DFT results

[r2SCAN+rVV10] Cs5At2Cl3 (C2/m): main component Vzz of the EFG tensor at At = 1.08 ×10²¹ V/m², At-site field-gradient asymmetry parameter = 0.92
[r²SCAN] Ba2Ac2S5 (Cmce): r2SCAN Eg w/o SOC = 2.56 eV
[r2SCAN+rVV10 with HSE06 band edges] MoSi2N4/tin monosulfide bilayer: CBM of the top layer relative to the bottom layer = -0.711 eV
[r²SCAN] Hf5AlSn2 (1 1 0) (I4/mcm), outermost layer 2 Hf, subsurface Sn: E_vac − EF = 3.87 eV
[r²SCAN] Hf2Ni3CuIn2 (P3m1): maximum ρλ over the transport axes = 40.5 ×10⁻¹⁶ Ω m²
[r²SCAN] ZrRu3B (Pm-3m): total EPC strength λ = 0.224, conduction-electron mean free path at room temperature = 16.33 nm
[r2SCAN+rVV10] Ni3MnTe8 (C2/m): Ni 3d electron count per atom (filled states) = 8.8, centroid of the occupied Ni 3d PDOS (EF = 0) = -2.56 eV, Mn 3d electron count per atom (filled states) = 5.6, centroid of the occupied Mn 3d PDOS (EF = 0) = -3.41 eV, Te 5s electron count per atom (filled states) = 1.9, centroid of the occupied Te 5s PDOS (EF = 0) = -11.73 eV
[HSE06+SOC] Rb2Be2Si2O7 (Pnn2), electron carriers: S (300 K, doping 1e+18 cm⁻³) = -402 uV/K, S (300 K, doping 1e+19 cm⁻³) = -211 uV/K, S (300 K, doping 1e+20 cm⁻³) = -67 uV/K
[r²SCAN] double perovskite Sr2DyRuO6, at 600 kelvin: a-axis lattice thermal conductivity = 1.7 W/m·K, κph ∥ b = 1.7 W/m·K, lattice thermal conductivity κl in the c direction = 1.8 W/m·K
[r2SCAN+U] Ra2MnNpO6 (Fm-3m): Mn local moment = 4.15 μB, Np local moment = 1.29 μB, O local moment = -0.04 μB
[GW (G0W0@r2SCAN)] MgCd7Te8 (F-43m): Z_VBM = 0.78, QP weight at the CBM = 0.80, theoretical band gap with SOC = 1.73 eV
[r2SCAN+rVV10] α-Al(111)/trigonal SrMg2As2(0001), fit 2: minimum distance across the interface d_min = 2.58 Å, dipole-induced potential shift at the interface = 0.679 eV